Simulation summary

We ran r²SCAN on CaLaAgSn in F-43m and found that its wavelength (dip in reflectance) is 670 nm and its reflectance (dip in reflectance) is 44 %.
When CaIr3Sn7 in R-3c is calculated with r²SCAN, the wavelength (dip in reflectance) is 560 nm and the reflectance (dip in reflectance) is 49 %.
When BaCa3Al8 in P3m1 is calculated with r²SCAN, the wavelength (dip in reflectance) is 560 nm and the reflectance (dip in reflectance) is 57 %.
We ran r²SCAN on ScIrPdIn in F-43m and found that its wavelength (dip in reflectance) is 410 nm and its reflectance (dip in reflectance) is 39 %.
When Sr2AuZn4Al3 in P-4m2 is calculated with r²SCAN, the wavelength (dip in reflectance) is 400 nm and the reflectance (dip in reflectance) is 50 %.
When ZrAu4In in Cmmm is calculated with r²SCAN, the wavelength (dip in reflectance) is 700 nm and the reflectance (dip in reflectance) is 52 %.
We ran r²SCAN+rVV10 on Y2SbTe in R3m and found that its wavelength (dip in reflectance) is 720 nm and its reflectance (dip in reflectance) is 26 %.
When HfAgZn14 in Amm2 is calculated with r²SCAN, the wavelength (dip in reflectance) is 620 nm and the reflectance (dip in reflectance) is 70 %.